Calculated properties

monoclinic Sr₂CaMoO₆ (C2/m) was studied in r2SCAN, where its conduction-band density-of-states effective mass equals 1.5 m_e, its effective density of states in the conduction band at 300 K equals 4.5e+19 cm^-3, its energy offset of the second conduction band from the first equals 0.60 eV, its effective hole mass equals 3.6 m_e, its valence band DOS mass equals 5.0 m_e and its effective density of states at the valence band edge at 300 K equals 2.8e+20 cm^-3. Within r²SCAN+U, triclinic AmVSiO₅ (P1̄) is found to have a conduction-band density-of-states effective mass of 12 m_e, an effective density of states in the conduction band at 300 K of 1e+21 cm^-3, an energy offset of the next same-spin conduction band of 0.01 eV, an effective hole mass of 44 m_e, a valence band DOS mass of 19 m_e and an effective density of states at the valence band edge at 300 K of 2.1e+21 cm^-3. hexagonal Ba₃Sr₂Sb₃ (P6₃/mcm) was studied in r²SCAN+rVV10, where its conduction-band density-of-states effective mass equals 0.41 m_e, its effective density of states in the conduction band at 300 K equals 6.6e+18 cm^-3, its energy offset of the next same-spin conduction band equals 0.00 eV, its effective hole mass equals 1.9 m_e and its valence band DOS mass equals 2.7 m_e. Within r²SCAN+rVV10, Y6RuBr10 (P-1) is found to have a conduction-band density-of-states effective mass of 7.8 m_e, an effective density of states in the conduction band at 300 K of 5.5e+20 cm^-3, an energy offset of the next same-spin conduction band of 0.00 eV, an effective hole mass of 8.0 m_e, a valence band DOS mass of 6.4 m_e and an effective density of states at the valence band edge at 300 K of 4e+20 cm^-3. triclinic C₆H₁₈Cl₂CoN₁₈O₄ (P1) was studied in r²SCAN+rVV10, where its conduction-band density-of-states effective mass equals 16 m_e, its effective density of states in the conduction band at 300 K equals 1.6e+21 cm^-3, its energy offset of the next same-spin conduction band equals 1.39 eV, its energy separation to the opposite-spin conduction band minimum equals 1.04 eV, its valence band DOS mass equals 17 m_e and its effective density of states at the valence band edge at 300 K equals 1.7e+21 cm^-3. cubic Fr₃FeH₆ (Fm3̄m) was studied in r2SCAN, where its conduction-band density-of-states effective mass equals 0.40 m_e, its effective density of states in the conduction band at 300 K equals 6.3e+18 cm^-3, its energy offset of the next same-spin conduction band equals 1.33 eV, its energy separation to the opposite-spin conduction band minimum equals 0.65 eV, its effective hole mass equals 22 m_e and its valence band DOS mass equals 14 m_e. Within r²SCAN+rVV10, rhombohedral Rb₃Tb₃TeS₈ (R3̄m) is found to have a conduction-band density-of-states effective mass of 1.4 m_e, an effective density of states in the conduction band at 300 K of 4e+19 cm^-3, an energy offset of the second conduction band from the first of 0.62 eV, an effective hole mass of 1.2 m_e, a valence band DOS mass of 5.2 m_e and an effective density of states at the valence band edge at 300 K of 3e+20 cm^-3. Within r²SCAN+rVV10, monoclinic BiIrF₈ (P2₁/m) is found to have a conduction-band density-of-states effective mass of 27 m_e, an effective density of states in the conduction band at 300 K of 3.4e+21 cm^-3, an energy offset of the next same-spin conduction band of 0.04 eV, an effective hole mass of 14 m_e, a valence band DOS mass of 14 m_e and an effective density of states at the valence band edge at 300 K of 1.3e+21 cm^-3. Within r2SCAN, Sr3Al3Ge2SbO14 (P321) is found to have a conduction-band density-of-states effective mass of 0.44 m_e, an effective density of states in the conduction band at 300 K of 7.4e+18 cm^-3, an energy offset of the second conduction band from the first of 2.15 eV, an effective hole mass of 5.7 m_e, a valence band DOS mass of 8.9 m_e and an effective density of states at the valence band edge at 300 K of 6.6e+20 cm^-3. K2NpO2Br4 (C2/m) was studied in r²SCAN+rVV10, where its conduction-band density-of-states effective mass equals 29 m_e, its effective density of states in the conduction band at 300 K equals 3.9e+21 cm^-3, its energy offset of the next same-spin conduction band equals 0.00 eV, its valence band DOS mass equals 27 m_e, its effective density of states at the valence band edge at 300 K equals 3.4e+21 cm^-3 and its ΔE to next VB (same spin) equals 0.47 eV. Within r²SCAN+rVV10, monoclinic C₁₂H₁₆O₂ (P2₁/c) is found to have a conduction-band density-of-states effective mass of 7.7 m_e, an effective density of states in the conduction band at 300 K of 5.3e+20 cm^-3, an energy offset of the second conduction band from the first of 0.00 eV, an effective hole mass of 6.9 m_e, a valence band DOS mass of 9.9 m_e and an effective density of states at the valence band edge at 300 K of 7.8e+20 cm^-3. triclinic C₁₄H₁₅AlBCl₄NO₂ (P1̄) was studied in r²SCAN+rVV10, where its conduction-band density-of-states effective mass equals 10 m_e, its effective density of states in the conduction band at 300 K equals 8e+20 cm^-3, its energy offset of the second conduction band from the first equals 0.11 eV, its effective hole mass equals 8.4 m_e, its valence band DOS mass equals 5.6 m_e and its effective density of states at the valence band edge at 300 K equals 3.3e+20 cm^-3. monoclinic K₂La₂O(BO₃)₂ (P2₁/c) was studied in r2SCAN, where its conduction-band density-of-states effective mass equals 1.1 m_e, its effective density of states in the conduction band at 300 K equals 2.9e+19 cm^-3, its energy offset of the second conduction band from the first equals 0.21 eV, its effective hole mass equals 9.4 m_e, its valence band DOS mass equals 9.6 m_e and its effective density of states at the valence band edge at 300 K equals 7.5e+20 cm^-3. Within r²SCAN+rVV10, monoclinic C₁₄H₁₄Cl₂N₄Zn (P2₁) is found to have a conduction-band density-of-states effective mass of 4.2 m_e, an effective density of states in the conduction band at 300 K of 2.2e+20 cm^-3, an energy offset of the second conduction band from the first of 0.00 eV, an effective hole mass of 7.5 m_e, a valence band DOS mass of 8.1 m_e and an effective density of states at the valence band edge at 300 K of 5.8e+20 cm^-3. Within r2SCAN, monoclinic zinc succinate (C2) is found to have a conduction-band density-of-states effective mass of 8.0 m_e, an effective density of states in the conduction band at 300 K of 5.7e+20 cm^-3, an energy offset of the second conduction band from the first of 0.30 eV, an effective hole mass of 5.1 m_e, a valence band DOS mass of 5.2 m_e and an effective density of states at the valence band edge at 300 K of 2.9e+20 cm^-3. Within r²SCAN+rVV10, monoclinic K₃PmTb₂Te₆ (C2/m) is found to have a conduction-band density-of-states effective mass of 1.3 m_e, an effective density of states in the conduction band at 300 K of 3.8e+19 cm^-3, an energy offset of the second conduction band from the first of 0.23 eV, an effective hole mass of 0.52 m_e, a valence band DOS mass of 1.0 m_e and an effective density of states at the valence band edge at 300 K of 2.5e+19 cm^-3. Within r2SCAN, triclinic lithium yttrium molybdate (P1̄) is found to have a conduction-band density-of-states effective mass of 17 m_e, an effective density of states in the conduction band at 300 K of 1.7e+21 cm^-3, an energy offset of the second conduction band from the first of 0.00 eV, an effective hole mass of 6.1 m_e, a valence band DOS mass of 11 m_e and an effective density of states at the valence band edge at 300 K of 8.6e+20 cm^-3. Li2SnGeSe4 (Cm) was studied in r²SCAN+rVV10, where its conduction-band density-of-states effective mass equals 0.90 m_e, its effective density of states in the conduction band at 300 K equals 2.1e+19 cm^-3, its energy offset of the second conduction band from the first equals 1.14 eV, its effective hole mass equals 0.56 m_e, its valence band DOS mass equals 3.1 m_e and its effective density of states at the valence band edge at 300 K equals 1.4e+20 cm^-3. Within r²SCAN+rVV10, tetragonal Cd₂PCl (I4̄2d) is found to have a conduction-band density-of-states effective mass of 0.17 m_e, an effective density of states in the conduction band at 300 K of 1.8e+18 cm^-3, an energy offset of the second conduction band from the first of 1.82 eV, an effective hole mass of 1.8 m_e, a valence band DOS mass of 4.9 m_e and an effective density of states at the valence band edge at 300 K of 2.8e+20 cm^-3. Within r²SCAN+rVV10, monoclinic RbBiCl₄ (C2/c) is found to have a conduction-band density-of-states effective mass of 5.8 m_e, an effective density of states in the conduction band at 300 K of 3.5e+20 cm^-3, an energy offset of the second conduction band from the first of 0.06 eV, an effective hole mass of 2.6 m_e, a valence band DOS mass of 3.7 m_e and an effective density of states at the valence band edge at 300 K of 1.8e+20 cm^-3. C8H11N5O4 (P-1) was studied in r²SCAN+rVV10, where its conduction-band density-of-states effective mass equals 8.7 m_e, its effective density of states in the conduction band at 300 K equals 6.5e+20 cm^-3, its energy offset of the second conduction band from the first equals 0.00 eV, its effective hole mass equals 30 m_e, its valence band DOS mass equals 16 m_e and its effective density of states at the valence band edge at 300 K equals 1.7e+21 cm^-3. Within r²SCAN+rVV10, triclinic C₁₃H₁₆I₂N₄O (P1̄) is found to have a conduction-band density-of-states effective mass of 6.1 m_e, an effective density of states in the conduction band at 300 K of 3.8e+20 cm^-3, an energy offset of the second conduction band from the first of 0.07 eV, an effective hole mass of 6.0 m_e, a valence band DOS mass of 7.3 m_e and an effective density of states at the valence band edge at 300 K of 5e+20 cm^-3. Within r2SCAN, tetragonal SrCu₂F₈ (I422) is found to have a conduction-band density-of-states effective mass of 10 m_e, an effective density of states in the conduction band at 300 K of 8.2e+20 cm^-3, an energy offset of the second conduction band from the first of 0.04 eV, an effective hole mass of 8.8 m_e, a valence band DOS mass of 10 m_e and an effective density of states at the valence band edge at 300 K of 8e+20 cm^-3. monoclinic RbK₃Cu₂As₂ (Pm) was studied in r²SCAN+rVV10, where its conduction-band density-of-states effective mass equals 0.47 m_e, its effective density of states in the conduction band at 300 K equals 8e+18 cm^-3, its energy offset of the second conduction band from the first equals 0.25 eV, its effective hole mass equals 3.7 m_e, its valence band DOS mass equals 3.8 m_e and its effective density of states at the valence band edge at 300 K equals 1.9e+20 cm^-3. NaZnPSe4 (I-4) was studied in r²SCAN+rVV10, where its conduction-band density-of-states effective mass equals 2.2 m_e, its effective density of states in the conduction band at 300 K equals 8.4e+19 cm^-3, its energy offset of the second conduction band from the first equals 1.30 eV, its effective hole mass equals 2.5 m_e, its valence band DOS mass equals 10 m_e and its effective density of states at the valence band edge at 300 K equals 8.2e+20 cm^-3. C11H11N3O2 (P-1) was studied in r²SCAN+rVV10, where its conduction-band density-of-states effective mass equals 6.1 m_e, its effective density of states in the conduction band at 300 K equals 3.8e+20 cm^-3, its energy offset of the second conduction band from the first equals 0.30 eV, its effective hole mass equals 3.3 m_e, its valence band DOS mass equals 3.8 m_e and its effective density of states at the valence band edge at 300 K equals 1.9e+20 cm^-3. KCrO2 (P63/mmc) was studied in r²SCAN+U, where its conduction-band density-of-states effective mass equals 5.7 m_e, its effective density of states in the conduction band at 300 K equals 3.4e+20 cm^-3, its energy offset of the next same-spin conduction band equals 0.00 eV, its effective hole mass equals 5.4 m_e, its valence band DOS mass equals 10 m_e and its effective density of states at the valence band edge at 300 K equals 8.2e+20 cm^-3. rhombohedral Tl₂ScInF₆ (R3̄) was studied in r2SCAN, where its conduction-band density-of-states effective mass equals 2.3 m_e, its effective density of states in the conduction band at 300 K equals 8.5e+19 cm^-3, its energy offset of the second conduction band from the first equals 0.73 eV, its effective hole mass equals 2.4 m_e, its valence band DOS mass equals 2.4 m_e and its effective density of states at the valence band edge at 300 K equals 9.6e+19 cm^-3. Within r²SCAN+rVV10, C15H19CoO (P-1) is found to have a conduction-band density-of-states effective mass of 12 m_e, an effective density of states in the conduction band at 300 K of 1e+21 cm^-3, an energy offset of the second conduction band from the first of 0.00 eV, a valence band DOS mass of 23 m_e, an effective density of states at the valence band edge at 300 K of 2.8e+21 cm^-3 and a valence-band separation E_v1 − E_v2 of 0.00 eV. tetragonal lithium orthotantalate (I4/mmm) was studied in r2SCAN, where its conduction-band density-of-states effective mass equals 1.3 m_e, its effective density of states in the conduction band at 300 K equals 3.8e+19 cm^-3, its energy offset of the second conduction band from the first equals 2.18 eV, its effective hole mass equals 1.9 m_e, its valence band DOS mass equals 6.2 m_e and its effective density of states at the valence band edge at 300 K equals 3.8e+20 cm^-3. Within r2SCAN, Ac2HfO2N2 (I4/mmm) is found to have a conduction-band density-of-states effective mass of 0.48 m_e, an effective density of states in the conduction band at 300 K of 8.3e+18 cm^-3, an energy offset of the second conduction band from the first of 0.11 eV, an effective hole mass of 0.46 m_e, a valence band DOS mass of 1.7 m_e and an effective density of states at the valence band edge at 300 K of 5.5e+19 cm^-3. rhombohedral AuCrF₆ (R3̄) was studied in r²SCAN+U, where its conduction-band density-of-states effective mass equals 18 m_e, its effective density of states in the conduction band at 300 K equals 1.9e+21 cm^-3, its energy offset of the next same-spin conduction band equals 0.00 eV, its energy separation to the opposite-spin conduction band minimum equals 3.17 eV, its effective hole mass equals 5.0 m_e and its valence band DOS mass equals 12 m_e.